DFT results

[r²SCAN+U] TlCaPuBr6 in P-31c: convex hull distance ΔE_hull = 17 meV/atom, density ρ = 4.67 g/cm^3
[r²SCAN+rVV10] Br2O2Pb3 in Pnma: convex hull distance ΔE_hull = 0.0 meV/atom, cohesive energy (E_coh) = 3.83 eV per atom, density ρ = 7.68 g/cm^3, formation energy per atom including spin-orbit coupling = -1.146 eV per atom [measured: formation enthalpy = -738.06 kJ/mol, or -1.0928 eV/atom]
[r²SCAN+rVV10] AlBa2Te5Ti in Cmc21: convex hull distance ΔE_hull = 35 meV/atom, cohesive energy (E_coh) = 4.17 eV per atom, density ρ = 5.42 g/cm^3, formation energy per atom including spin-orbit coupling = -1.315 eV per atom
[r2SCAN meta-GGA] Li3Sc2PuS6 in C2/m: convex hull distance ΔE_hull = 18 meV/atom, cohesive energy (E_coh) = 4.78 eV per atom, density ρ = 3.95 g/cm^3, formation energy per atom including spin-orbit coupling = -1.966 eV per atom